First-principles data

HSE06 predicts that NaLi₂LaBi₂ (space group P3̄m1) has a theoretical minimum direct band gap of 1.28 eV and a bandgap calculated with spin–orbit coupling (SOC) of 0.00 eV.
r2SCAN predicts that ruthenium tetraoxide (space group C2/c) (NSP calculation) has a theoretical minimum direct band gap of 2.79 eV.
HSE06 gives BaTeS₃ (space group Pnma) a theoretical minimum direct band gap of 2.91 eV, a bandgap calculated with spin–orbit coupling (SOC) of 2.64 eV and a theoretical spin-orbit-corrected direct band-gap energy of 2.85 eV.
HSE06 predicts that TlCoGaO₄ (space group Imma) has a theoretical minimum direct band gap of 1.38 eV and a bandgap calculated with spin–orbit coupling (SOC) of 1.38 eV.